Simulation summary

crystal	symmetry	functional	lowest zone-center optical phonon frequency (negative if imaginary) [cm⁻¹]
Zn4SeS2Te	Cm, #8	PBEsol	48.20